formula & symmetry & theory & centre of the filled Ba p states [eV] \\
\hline
Sc$_{2}$BaF$_{8}$ & Fm$\bar{3}$m & DFT (r2SCAN) & -7.50 \\
barium hexafluorozirconate (BaZrF$_{6}$) & Fm$\bar{3}$m & DFT (r2SCAN) & -7.90 \\